First-principles data

[PET-OMAD, quasi-harmonic to first order, at constant pressure (on a structure that the potential relaxed and DFT didn't)] Ca₃Ag₃Ge₂As (P-62m, No. 189): heat capacity at constant pressure at 300 K by a learned potential = 222.3 J/(mol K)
[PET-OMAD, quasi-harmonic to first order, at constant pressure (on a structure that the potential relaxed and DFT didn't)] Hf2BN (R-3m): heat capacity at constant pressure at 300 K by a learned potential = 78.4 J/(mol K)
[PET-OMAD, quasi-harmonic to first order, at constant pressure (on a structure that the potential relaxed and DFT didn't)] AgBe₃AlO₅ (R3m, No. 160): heat capacity at constant pressure at 300 K by a learned potential = 157 J/(mol K)
[PET-OMat, quasi-harmonic to first order, at constant pressure, on a structure that the potential relaxed and DFT didn't] La₃MgO (Pm-3m, No. 221): heat capacity at constant pressure at 300 K by a learned potential = 120.5 J/(mol K)
[a learned potential, quasi-harmonic to first order, at constant pressure, on a structure that the potential relaxed and DFT didn't] Ba₄Hg₃ (I-43d, No. 220): heat capacity at constant pressure at 300 K by a learned potential = 178.5 J/(mol K)
[a learned potential, quasi-harmonic to first order, at constant pressure, on a structure that the potential relaxed and DFT didn't] K2Na7Lu3Si6O21 (P63/m): heat capacity at constant pressure at 300 K by a learned potential = 718 J/(mol K)
[PET-OMat, quasi-harmonic to first order, at constant pressure (on a structure that the potential relaxed and DFT didn't)] ThAlGeSi (Cmcm): heat capacity at constant pressure at 300 K by a learned potential = 94.4 J/(mol K)
[a learned potential, quasi-harmonic to first order, at constant pressure, on a structure that the potential relaxed and DFT didn't] Cu₄HgP₂ (P4₂/mnm, No. 136): heat capacity at constant pressure at 300 K by a learned potential = 168.0 J/(mol K)
[a learned potential, quasi-harmonic to first order, at constant pressure, on a structure that the potential relaxed and DFT didn't] Nd₂Ni₃As₄ (C222, No. 21): heat capacity at constant pressure at 300 K by a learned potential = 216.9 J/(mol K)
[PET-MAD, quasi-harmonic to first order, at constant pressure (on a structure that the potential relaxed and DFT didn't)] Ba(OH)2·H2O (Pm): heat capacity at constant pressure at 300 K by a learned potential = 116.8 J/(mol K)
[a learned potential, quasi-harmonic to first order, at constant pressure, on a structure that the potential relaxed and DFT didn't] Sc₂CF₂ (R-3m, No. 166): heat capacity at constant pressure at 300 K by a learned potential = 100.0 J/(mol K)
[a learned potential, quasi-harmonic to first order, at constant pressure, on a structure that the potential relaxed and DFT didn't] La4Sb3 (I-43d): heat capacity at constant pressure at 300 K by a learned potential = 173.6 J/(mol K)